{"compound": "CoRu₂", "space_group": "P3̄m1", "system": "double counting: fixed, bands: pbesol, kelvin: 600", "method": "PBEsol+DMFT at 600 K with a fixed double counting, paramagnetic", "band gap of the paramagnetic state from DMFT [eV]": 0.0, "m*/m_DFT from DMFT": 2.05, "Sommerfeld coefficient γ per formula unit from DMFT [mJ/(mol K²)]": 26.4, "largest long-lived local moment along one axis in paramagnetic DMFT [μ_B]": 0.95, "largest single-axis instantaneous local moment from dynamical mean-field theory [μ_B]": 1.72}
{"compound": "fcc Pd (111) deposited on trigonal BaSb₂O₆ (101̄1)", "method": "r2SCAN+rVV10", "remark": "this method failed a lab check: work of separation", "W_sep [J/m^2]": 1.28}
{"compound": "K₂AlF₆", "space_group": "P3̄m1", "method": "DFT (LDA)", "mean density of states in a window of roughly ±0.2 eV centred on EF [states/eV per atom]": 1.347}
{"compound": "PtAg₂", "space_group": "P3̄m1", "method": "DFT (r2SCAN)", "G [GPa]": 49.4, "elastic modulus (E) [GPa]": 134, "transverse contraction ratio": 0.36, "mass per unit volume [g cm⁻³]": 13.9, "bulk modulus [GPa]": 154, "Ranganathan–Ostoja-Starzewski anisotropy index": 1.5}
{"compound": "Eu₃B₂S₆", "space_group": "C2/c", "method": "DFT (r2SCAN)", "5d-projected electron count per Eu site in the occupied bands": 1.3, "4f-projected electron count per Eu site in the occupied bands": 6.9, "normalized first moment of the occupied Eu 4f projected density of states about the VBM [eV]": -0.16, "2p-projected electron count per B site in the occupied bands": 2.2, "3p-projected electron count per S site in the occupied bands": 4.5, "normalized first moment of the occupied S 3p projected density of states about the VBM [eV]": -4.32}
{"compound": "NiRh₂S₂", "space_group": "Ibam", "method": "DFT (r2SCAN)", "reflectivity (450 nm) [%]": 58, "reflectivity (550 nm) [%]": 63, "reflectivity (633 nm) [%]": 63, "reflectivity (650 nm) [%]": 63}
{"compound": "Na₄Pt₃RhO₈", "space_group": "C2/m", "method": "DFT (r2SCAN)", "magnetic moment [μB per atom]": 0.00}
{"compound": "P63/mmc Zr(0001) on P63/mmc La(0001)", "method": "r2SCAN+rVV10", "W_sep [J/m^2]": 2.46, "d_min (film–substrate) [Å]": 3.08, "interfacial contact potential [eV]": 1.00}
{"compound": "La₇Se₈", "space_group": "Fm3̄m", "method": "DFT (r2SCAN)", "ρph(300 K) along the best-conducting direction (r2SCAN) [uOhm cm]": 41.19}
{"compound": "Hf3O3N2", "space_group": "Cm", "system": "interstitial Hf, in the growth that favours it most", "method": "r2SCAN with HSE06 band edges", "defect formation energy of the +4 charge state for EF at the valence band edge [eV]": -7.89, "defect formation energy of the +3 charge state for EF at the valence band edge [eV]": -5.21, "defect formation energy of the +2 charge state for EF at the valence band edge [eV]": -2.33, "defect formation energy of the +1 charge state for EF at the valence band edge [eV]": 0.77, "defect formation energy of the 0 charge state for EF at the valence band edge [eV]": 4.07, "defect formation energy of the -1 charge state for EF at the valence band edge [eV]": 7.96}
{"compound": "La₂MnRhSi₄", "space_group": "Amm2", "method": "DFT (r2SCAN)", "formation energy [eV atom⁻¹]": -0.82}
{"compound": "HfCoAl5", "space_group": "P4/mmm", "system": "neutral Co-on-Al antisite (12-fold site), 28-atom cell, from the pure elements", "method": "DFT (LDA)", "defect formation energy [eV]": -0.64}
{"compound": "SrLaIn", "space_group": "P3m1", "method": "DFT (r2SCAN)", "worst-axis ρ0λ [×10⁻¹⁶ Ω m²]": 255}
{"compound": "Cu₂AlCrO₄", "space_group": "P3̄m1", "method": "r2SCAN+U and HSE06", "frequency of the highest polar LO mode [cm^-1]": 866}
{"compound": "Ag2GeF6", "space_group": "P21/c", "method": "DFT (r2SCAN)", "avg. Bader vol. (Ag) [Å^3]": 19.4, "avg. Bader vol. (Ge) [Å^3]": 5.4, "avg. Bader vol. (F) [Å^3]": 13.7}
{"compound": "HfCrSi", "space_group": "Pnma", "system": "Ta substituting for Hf, 1 in 8", "method": "hybrid DFT (HSE06)", "substitutional energy [eV]": 0.43}
{"compound": "TlAgFe₂Cl₈", "space_group": "R3̄", "method": "r2SCAN+U+rVV10", "magnetic moment [μB per atom]": 0.00}
{"compound": "Hf₂ZrN", "space_group": "Cmmm", "method": "MACE-MPA-0 (machine-learned potential)", "lowest optical phonon frequency at Γ (imaginary shown as negative) [cm^-1]": 77.69}
{"compound": "MgSc₂HfN₄", "space_group": "P2/m", "system": "[100] axis strained by +3%, remaining dimensions unchanged", "method": "DFT (PBEsol)", "lowest optical phonon frequency at Γ (imaginary shown as negative) [cm^-1]": 110.0}
{"compound": "Pt₂AlGe", "space_group": "P2₁/c", "method": "DFT (PBEsol)", "formation energy [eV atom⁻¹]": -0.75}
{"compound": "La₈Ag₂Sn", "space_group": "C2/m", "system": "119Sn Mössbauer effect", "method": "DFT (r2SCAN)", "δ(Sn) relative to CaSnO₃ or SnO₂ [mm/s]": 1.86, "quadrupolar splitting for Sn [mm/s]": 0.57, "principal component of the electric field gradient at the tin site [×10²¹ V/m²]": -6.91, "Sn-site field-gradient asymmetry parameter": 0.08}
{"compound": "cubic TiRu (110) deposited on orthorhombic YF₃ (010)", "method": "r2SCAN+rVV10", "d_min (film–substrate) [Å]": 2.07, "interface dipole [eV]": 0.82}
{"compound": "Ca₂RhPdN", "space_group": "P4/mmm", "method": "DFT (r2SCAN)", "elastic stiffness constant C11 [GPa]": 128, "elastic stiffness constant C12 [GPa]": 25.6, "elastic stiffness constant C13 [GPa]": 56.2, "elastic stiffness constant C33 [GPa]": 358, "elastic stiffness constant C44 [GPa]": 28.0, "elastic stiffness constant C66 [GPa]": 10.6}
{"compound": "Sc₈C₂O", "space_group": "C2/m", "method": "DFT (r2SCAN)", "d ln μ/d ln V of the magnetic moment μ": 0.81, "bulk modulus [GPa]": 87.3}